Simulation summary

Task: estimate the r2SCAN+rVV10 with HSE06 band edges result for interstitial Se in MgZnSe2 (Pmn21) (in the growth that favours it most).
Answer: charge-state +2 formation energy (E<sub>F</sub> at the VB maximum) 1.13 eV, charge-state +1 formation energy (E<sub>F</sub> at the VB maximum) 0.94 eV, charge-state 0 formation energy (E<sub>F</sub> at the VB maximum) 1.47 eV, charge-state -1 formation energy (E<sub>F</sub> at the VB maximum) 4.44 eV and charge-state -2 formation energy (E<sub>F</sub> at the VB maximum) 6.91 eV